First-principles data

At the DFT-PBE level, orthorhombic CuSn₄ (Ccce, #68) shows a cell volume V (20 atoms) of 494.0 Å³.
At the DFT-r2SCAN level, tetragonal Sn₄SSe₃ (P4/mmm, #123) shows a unit cell volume of 211.8 Å³ and a number of formula units Z of 1.
At the PET-OMat-S (machine-learned potential) level, tetragonal Ag₂HgSnTe₄ (I-42m, #121) shows a unit cell volume of 560.6 Å³, a number of formula units Z of 2 and a volume per atom of 35.03 Å³.
At the optB86b-vdW level, rhombohedral Cd₂GeI₆ (R-3m, #166) shows a conventional cell volume (hexagonal axes) of 966.6 Å³ and a number of formula units Z of 3.
At the PBEsol+D3(BJ) level, antifluorite Mg₂C shows a unit cell volume (Z = 4) of 154.1 Å³.
At the DFT-PBE level, tetragonal ordered Ba₀.₅Sr₀.₅HfO₃ (P4/mmm, #123) shows a volume of the conventional unit cell of 145.5 Å³ and a number of atoms in the cell of 10.
According to MS-B86bl, TaNiIr2 (I-4m2) has a unit cell volume (8 atoms) of 111.7 Å³.
According to DFT-r2SCAN, RuPb (P213) has a volume of the unit cell of 150.6 Å³ and a number of formula units Z of 4.
According to DFT-r2SCAN, Cu2Au2Sn (P4/mbm) has a volume of the unit cell (10 atoms) of 167.4 Å³ and a volume per atom of 16.74 Å³.
According to PET-OMat-S+D3(BJ) (machine-learned potential), LiHg2AlSe4 (I-4) has a unit cell volume (16 atoms) of 409.0 Å³.
According to DFT-r2SCAN, LiPa3O8 (C2) has a unit cell volume (24 atoms) of 309.6 Å³.
According to DFT-r2SCAN, hexagonal Ta₂V₃Be (P6₃/mmc, #194) has a volume of the conventional unit cell (Z = 2) of 169.2 Å³.
At the PET-OMat-S+D3(BJ) (machine-learned potential) level, CdHgTe2 (Pmn21) shows a conventional cell volume (8 atoms) of 279.5 Å³ and a volume per atom of 34.94 Å³.
At the r2SCAN+rVV10 level, KZr3N4 (R-3m) shows a volume of the unit cell (hexagonal axes, Z = 3) of 325.4 Å³.
At the DFT-PBE level, rhombohedral ordered Na₀.₅Li₀.₅Ta₀.₅Nb₀.₅O₃ (R3, #146) shows a cell volume V (hexagonal axes) of 350.5 Å³ and a number of atoms in the cell of 30.
According to DFT-PBEsol, FeNi12Ag3 (P4/mmm) has a unit cell volume (Z = 1) of 185.2 Å³.
At the DFT-r2SCAN level, trigonal Sc₃Au₄Zn₂In₂ (P-3m1, #164) shows a cell volume V (Z = 1) of 218.7 Å³.
At the DFT-r2SCAN level, hexagonal HfRhGe (P-62m, #189) shows a unit cell volume (Z = 3) of 146.2 Å³ and a volume per atom of 16.25 Å³.
At the DFT-r2SCAN level, hexagonal CsTa₁₆C₈P₄Se₈ (P-6m2, #187) shows a cell volume (37 atoms) of 679.3 Å³ and a volume per atom of 18.36 Å³.
At the r2SCAN+rVV10 level, As2Te3 (Pnn2) shows a volume of the conventional unit cell of 614.6 Å³, a number of formula units Z of 4 and a volume per atom of 30.73 Å³.
According to DFT-r2SCAN, tetragonal BaIr₂Sn₂ (I4/mmm, #139) has a unit cell volume of 240.9 Å³, a number of formula units Z of 2 and a volume per atom of 24.09 Å³.
At the DFT (LDA) level, rhombohedral Bi₂O₃ (R-3c, #167) shows a volume of the unit cell (hexagonal axes, Z = 6) of 472.3 Å³ and a volume per atom of 15.74 Å³.
According to HSE06+D3, berndtite (SnS₂) (P-3m1, #164) has a unit-cell volume of 70.01 Å³ and a number of formula units Z of 1.
According to DFT-PBEsol, hexagonal TiTa₂N₃ (P-6m2, #187) has a cell volume V of 61.70 Å³ and a number of formula units Z of 1.
At the DFT-r2SCAN level, hexagonal TiNb₃S₆ (P6₃22, #182) shows a conventional cell volume (Z = 2) of 364.4 Å³ and a volume per atom of 18.22 Å³.
According to DFT-PBEsol, chalcopyrite-ordered Ga₂AsSb has a unit cell volume of 410.4 Å³ and a number of formula units Z of 4.
At the vdW-DF3-opt1 level, Pt2Te2ClF3 (P1) shows a unit-cell volume of 154.0 Å³ and a number of atoms in the cell of 8.
At the DFT-HSE06 level, cubic Ca₃B₂N₄ (I2₁3, #199) shows a unit cell volume (36 atoms) of 634.3 Å³.
According to r2SCAN+U, monoclinic Li₂Ni₂MnO₅ (C2/m, #12) has a conventional cell volume (Z = 2) of 173.6 Å³.
According to DFT-r2SCAN, CsCl-type CaHg has a unit cell volume of 53.25 Å³ and a number of atoms in the cell of 2.
At the MACE-MPA-0 (machine-learned potential) level, tetragonal NbV₄Pt₅ (P4/mmm, #123) shows a unit cell volume (Z = 1) of 147.1 Å³.
According to DFT-PBEsol, SrNa2SiTe4 (I222) has a volume of the conventional unit cell of 527.5 Å³, a number of formula units Z of 2 and a volume per atom of 32.97 Å³.